[r²SCAN+rVV10] sodium yttrium chloride (Na3YCl6) (#148): unit cell volume (hexagonal axes, 30 atoms) = 776.7 Å³
[PBEsol] lithium niobium fluoride (LiNbF3) (#167): volume of the conventional unit cell (hexagonal axes, 30 atoms) = 336.4 Å³
[r²SCAN+D3(BJ)] MgAg2GeS4 (#111): unit cell volume = 175.5 Å³, number of atoms in the cell = 8
[r²SCAN] rubidium indium molybdenum oxide (RbInMo2O8) (#164): cell volume (Z = 1) = 225.4 Å³
[r²SCAN+U] barium titanium oxide (Ba2Ti3O8) (#15): volume of the conventional unit cell (Z = 4) = 783.1 Å³
[rSCAN] ZrSi2 (P6422): unit cell volume (9 atoms) = 149.3 Å³
[r²SCAN] cesium copper titanium selenide (Cs2Cu2TiSe4) (#132): unit cell volume (18 atoms) = 497.3 Å³, volume per atom = 27.63 Å³
[r²SCAN] WCrCo6 (Pmm2) (remark: doubtful): volume of the unit cell (Z = 1) = 90.15 Å³
[PBE+D3(BJ)] Au2Cu intermetallic (#164): volume of the conventional unit cell = 46.60 Å³, number of formula units Z = 1, volume per atom = 15.53 Å³
[r²SCAN] barium ruthenium niobium oxide (Ba2RuNbO6) (#225): volume of the conventional unit cell = 532.0 Å³, number of atoms in the cell = 40, volume per atom = 13.30 Å³
[r²SCAN] MnPtBe intermetallic (#107): cell volume = 76.68 Å³, number of formula units Z = 2, volume per atom = 12.78 Å³
[r²SCAN+D4] Hf(TeO3)F2 (#2): volume of the conventional unit cell (Z = 2) = 172.5 Å³, volume per atom = 12.32 Å³
[LDA] iridium nickel silicide (IrNiSi2) (#31): cell volume V (Z = 2) = 102.9 Å³
[r²SCAN] Mg5Ag6Cd intermetallic (#71): volume of the conventional unit cell (24 atoms) = 434.4 Å³
[r²SCAN] Pr2O2Te (#139) (remark: doubtful: the cell isn't fully relaxed): volume of the conventional unit cell (10 atoms) = 210.9 Å³
[MS-PBEl] PtAlGe (F-43m): cell volume (Z = 4) = 209.3 Å³, volume per atom = 17.44 Å³
[r²SCAN] BaSiB2O6 (#14): unit cell volume (40 atoms) = 467.2 Å³, volume per atom = 11.68 Å³
[OFR2] barium gold indium germanide (BaAuIn2Ge) (#107): volume of the conventional unit cell = 252.7 Å³, number of formula units Z = 2
[r²SCAN] TbPtGe2 (Immm): unit cell volume = 618.9 Å³, number of atoms in the cell = 32, volume per atom = 19.34 Å³
[r²SCAN+D3(BJ)] C6H3I2NTe3 (#2): conventional cell volume = 587.7 Å³, number of atoms in the cell = 30
[PBEsol] HfVGe (P4/nmm): unit-cell volume (6 atoms) = 96.42 Å³
[r²SCAN+D4] TaMoSe3Cl (#156): conventional cell volume (Z = 1) = 125.5 Å³
[revPBE+D3] Sc2Co intermetallic (#140): volume of the unit cell = 211.1 Å³, number of atoms in the cell = 12
[SevenNet-l3i5+D3(BJ) (machine-learned potential)] TaAsO5 (#85): unit cell volume (Z = 2) = 176.5 Å³